Calculated properties

Within r2SCAN+U+rVV10, KBaMnCl5 (space group C2/c) is found to have an electrons per atom (filled shells, Cl 3p) of 5.7 and a band centre from the valence band top (filled shells, Cl 3p) of -1.46 eV.
Within DFT (r2SCAN), KLiWO4·H2O (space group Pbca) is found to have a mean electron mass of 9.60 m_e.
Within r2SCAN+rVV10 with HSE06 band edges, Sr-ended SrHfO$_{3}$(101) with an Au(001) overlayer is found to have an electron barrier of 3.14 eV.
orthorhombic NiAg$_{2}$Cl$_{4}$ (space group Cmmm) was studied in r2SCAN+U, where its electron density of states mass equals 10 m_e, its effective density of conduction states at 300 K equals 8.1e+20 per cm³, its distance to the next conduction band of its spin equals 0.00 eV, its hole mass equals 0.79 m_e, its hole density of states mass equals 1.8 m_e and its effective density of valence states at 300 K equals 5.9e+19 per cm³.
hexagonal K$_{3}$Rb$_{3}$Se$_{2}$S$_{4}$ (space group P$\bar{6}$2m) was studied in r2SCAN+rVV10, where its density equals 2.75 g/cm³, its energy above competing phases equals 5 meV/atom and its cohesive energy equals 3.03 eV/atom.
orthorhombic Ti$_{4}$CBi$_{2}$ (space group Pbam) was studied in DFT (r2SCAN), where its nearest neighbours (Ti–C) equals 2.03 Å and its nearest neighbours (Ti–Bi) equals 2.82 Å.
orthorhombic VMgLiO$_{4}$ (space group Cmcm) was studied in DFT (r2SCAN), where its shear modulus equals 60.6 GPa, its Young's modulus equals 152 GPa, its Poisson ratio equals 0.26, its density equals 3.24 g/cm³, its hydrostatic bulk modulus equals 104 GPa and its universal anisotropy index equals 0.27.
Within DFT (r2SCAN), monoclinic SnGa$_{2}$Pd (space group P2$_{1}$/m) is found to have a states at the Fermi level of 0.35 per eV per atom.
Within r2SCAN+U, orthorhombic MoLaO$_{3}$ (space group Pnma) is found to have a shear modulus of 69 GPa and a Young's modulus of 183 GPa.
an α-BiTaO$_{4}$(100)/orthorhombic SrCaSi(101) junction was studied in r2SCAN+rVV10, where its work of separation equals 2.20 J/m², its shortest distance across equals 2.20 Å and its interface dipole equals 1.16 eV.
Within HSE06+D3, zinc-blende AlP (space group F$\bar{4}$3m) is found to have an energy of formation of -0.68 eV/atom. Experiment gives AlP (F-43m) a formation enthalpy of -166.5 kJ/mol, or -0.8628 eV/atom (single crystal, 298 K).
YHf3Fe8 (space group R3m) was studied in DFT (r2SCAN), where its sizes of spin moments (with spin-orbit coupling, Y) equals 0.44 μB, its sizes of spin moments (with spin-orbit coupling, Fe) equals 2.49 μB and its net spin moment (with spin-orbit coupling) equals 14.48 μB per formula unit.